Calculated properties

r2SCAN gives magnesium bismuth nitride (Mg3BiN) (C2/m) a width of hyperbolic range of 0.63 eV and a mean interband ε2 from 800 to 2500 nm of 15.
r2SCAN+rVV10 gives Ba2LaYSe4 (P2/m) a width of hyperbolic range of 0.00 eV and a mean interband ε2 from 800 to 2500 nm of 1.9.